First-principles data

* YScO2Se (space group P21/m): r²SCAN average Bader volume of Y 13.4 Å³, average Bader volume of Sc 9.8 Å³, average Bader volume of O 13.5 Å³, average Bader volume of Se 36.0 Å³